Computed values

DFT-r2SCAN run on orthorhombic Hf5Bi (Cmmm) finished: permittivity at 633 nm (ε1) = 0.59, permittivity at 633 nm (ε2) = 21
DFT-r2SCAN run on tetragonal Sr2MgAg4Zn3 (P-4m2) finished: permittivity at 633 nm (ε1) = -17, permittivity at 633 nm (ε2) = 9.3
DFT-r2SCAN run on Mg4Pt5In (P4/mmm) finished: permittivity at 633 nm (ε1) = -7.7, permittivity at 633 nm (ε2) = 15
DFT-r2SCAN run on tetragonal Sr2Ir3CuSb4 (P-4m2) finished: permittivity at 633 nm (ε1) = -4.1, permittivity at 633 nm (ε2) = 9.3
DFT-r2SCAN run on tetragonal ScRhZn2 (I4/mmm) finished: permittivity at 633 nm (ε1) = 14, permittivity at 633 nm (ε2) = 16
DFT-r2SCAN run on monoclinic La4RuRh (C2/c) finished: permittivity at 633 nm (ε1) = -0.66, permittivity at 633 nm (ε2) = 15
DFT-r2SCAN run on D023 HfAl3 (I4/mmm) finished: permittivity at 633 nm (ε1) = 1.3, permittivity at 633 nm (ε2) = 33
DFT-r2SCAN run on Ni2CoSe4 (Imma) finished: permittivity at 633 nm (ε1) = -0.29, permittivity at 633 nm (ε2) = 19
DFT-r2SCAN run on orthorhombic AgAu (Pmma) finished: permittivity at 633 nm (ε1) = -16, permittivity at 633 nm (ε2) = 3.6
DFT-r2SCAN run on cubic La2MgSn (Fm-3m) finished: permittivity at 633 nm (ε1) = 0.90, permittivity at 633 nm (ε2) = 20
DFT-r2SCAN run on trigonal Ti4Al2CN (P-3m1) finished: permittivity at 633 nm (ε1) = 6.8, permittivity at 633 nm (ε2) = 15
DFT-r2SCAN run on CaLaAuSn (F-43m) finished: permittivity at 633 nm (ε1) = 4.2, permittivity at 633 nm (ε2) = 18